Computed values

AgZnAsO4 (I-4, #82), CB electrons | HSE06 + SOC | S (900 K, doping 1e+18 cm⁻³) -510 μV/K | S (900 K, doping 1e+19 cm⁻³) -314 μV/K | S (900 K, doping 1e+20 cm⁻³) -137 μV/K